formula & symmetry & functional & calculated min. direct gap [eV] & calculated band gap with SOC [eV] \\
\hline
NaH2PO4 & P21/c & DFT-HSE06 & 7.35 & 7.27 \\
trigonal NpMnRbO6 & P312 & DFT-HSE06 & 2.93 & 2.63 \\